| Crystal | Space group | Theory | Remark | Result |
|---|---|---|---|---|
| AlLaH6 | R-3m | DFT (r2SCAN) | has imaginary modes; without LO-TO splitting | top optical phonon 1685 cm-1 |
| Ta3SI7 | P3m1 | r²SCAN with spin–orbit coupling | - | valence spin splitting 27 meV; valence spin splitting coefficient α 0.18 eV Å; conduction spin splitting 12 meV; conduction spin splitting coefficient α 0.15 eV Å |